HSE06 gives orthorhombic antimony selenide in Pnma (carriers: electrons) a HSE06 electron effective mass along the lightest direction without SOC of 0.15 m_0, a m_e* (HSE06 w/o SOC, heaviest direction) of 5.00 m_0, an assured electron density-of-states effective mass (HSE06, without SOC) of 1.28 m_0, an n-type Fermi surface complexity factor N_v*K* (HSE06 without SOC) of 6.2, an assured N_v*K* for electrons (HSE06 w/o SOC) of 6.2 and a minimum vertical CB1–CB2 splitting near the conduction band edge (HSE06, no SOC) of 0.00 eV.